Computed values

Formula, Space group, System, Functional, Remark, Result
"glassy germanium-arsenic-selenium-sulfur (19 at.% Ge, 17 at.% As, 31 at.% Se and 33 at.% S)", -, -, r²SCAN+rVV10, a learned potential made the glass; this method failed its lab check; its conductivities tend to be low, κAF(100 K) 0.132 W/m-K; κAF(150 K) 0.142 W/m-K; κAF(200 K) 0.147 W/m-K; κAF(250 K) 0.150 W/m-K; κAF(400 K) 0.154 W/m-K; κAF(500 K) 0.155 W/m-K
Rb2In2As2O, No. 12, at 300 K, r²SCAN+rVV10, -, phononic part of the thermal conductivity 2.0 W/m-K; kL (no isotope scattering) 2.0 W/m-K; κL at 100 nm grain size 1.5 W/m-K; lattice contribution to the thermal diffusivity 1.4 mm²/s; constant-volume volumetric heat capacity ρc_v 1.45 MJ/(m³ K); anharmonic phonon linewidth as a percentage of phonon frequency (weighted by heat capacity) 5.0
Y2Pt4PbGa, No. 149, -, PBEsol, -, volume 19.4 Å^3/atom
Ti2Rh, No. 139, "-3.6% biaxial strain in the (001) plane, other dimensions held", PBEsol, -, lowest Γ-point phonon frequency excluding acoustic modes (imaginary reported as negative) 204.0 cm⁻¹
Ag2MnV2Se6, No. 12, -, r²SCAN, -, ΔEf -0.64 eV/atom
SrYScTe4, No. 10, -, r²SCAN+rVV10, -, effective mass of electrons 0.48 m_0
CeBrCl2, P21/m, -, r²SCAN+U shifted to the HSE06 gap, -, refractive index for 589 nm light polarised at an angle of 3° to the a-axis 1.83; refractive index at 589 nm approximately along c* 1.86; refractive index along the b axis at 589 nm 1.89
Be2GeSiAs4, I-4, "Be vacancy, site 2a at 0 0 0", r²SCAN with HSE06 band edges, further charges may be stable, ZPL position for hole capture by a center of charge -2 0.72 eV; relaxation energy for hole capture in charge state -2 0.10 eV; average phonon energy ⟨ħω⟩ for hole trapping at a defect of charge -2 33 meV; lower bound on the HR factor for hole capture at charge -2 3.0; classical energy barrier for hole capture by multiphonon emission at charge -2 0.98 eV; emission peak energy for radiative hole capture in charge state -2 0.62 eV
film of Fe(110) on MoN(10−11), -, -, r²SCAN+rVV10, -, work of separation (WoS) 3.96 J m⁻²; adhesion work (no more than twice the surface energy of the metal) 3.96 J m⁻²; contact angle θ 67 °; film–substrate separation 1.75 Å
YbFe2P2, No. 139, -, r²SCAN, -, distance between the nearest iron and phosphorus atoms 2.19 Å; distance between the nearest ytterbium and phosphorus atoms 2.97 Å
AgCuGa2Se4(101) slab, No. 82, "Cu termination above Se, from the bulk band edges", HSE06, -, surface electron affinity (EA) 4.41 eV
KEuSiSe4, No. 11, -, r²SCAN+rVV10, -, DOS at EF 0.62 per eV per atom
NiCu5, No. 38, -, r²SCAN, -, average QTAIM charge of Ni -0.08 e; average QTAIM charge of Cu 0.02 e
LaZnSbO, No. 129, "neutral missing La atom (V_La), La-rich", r²SCAN, -, ΔEf without atomic relaxation 8.35 eV
AuGa5Te8, No. 5, -, r²SCAN with spin–orbit coupling, "The undoped crystal's own electrons and holes change the coefficient by 10 μV/K or more up to 10¹⁸ per cm³ at 300 K, up to 10¹⁹ at 600 K and up to 10²⁰ at 900 K, and the second set's often at heavier doping and lower temperature too. Those values, of which some even have their sign reversed, hang on the gap, and on giving electrons and holes the same relaxation time. r2SCAN usually makes a gap too narrow. HSE06 gives these bands a gap of 0.44 eV", intrinsic S at room temperature along the principal axis with the smallest σ -139 μV/K; intrinsic S at T = 600 K along the principal axis with the smallest σ -108 μV/K; intrinsic S at T = 900 K along the principal axis with the smallest σ -91 μV/K
CsPd2H, No. 227, -, optB88-vdW, -, calculated bandgap energy 0.95 eV